Calculated properties

According to optB86b-vdW, Ni2Si (dinickel silicide) [Fm-3m, #225] (on the lattice of Pd2Si) has a net spin moment of 0.00 μB/atom. According to r²SCAN, YbMn2Si2 [I4/mmm] has a net spin moment of 0.00 μB/atom.